{"compound": "Ge1 Mn1 V2", "space_group": "Ama2", "method": "r2SCAN", "volume of the unit cell [Å³]": 208.0, "number of atoms in the cell": 16}
{"compound": "orthorhombic niobium oxyphosphate", "method": "MACE-MPA-0+D3(BJ) (machine-learned potential)", "cell volume [Å³]": 422.3, "number of formula units Z": 4}